Computed values

We ran r2SCAN on beta-sodium aluminate (remark: signs depend on the cell's orientation) and found that its d33 coefficient for second-harmonic generation is -0.54 pm/V, its d31 coefficient for second-harmonic generation is 0.21 pm/V and its d32 coefficient for second-harmonic generation is 0.17 pm/V.
When a self-trapped hole polaron in OsSbSe (P2_1/c, No. 14) is calculated with r2SCAN (remark: no self-trapped carrier was found), the E_trap is 0.00 eV.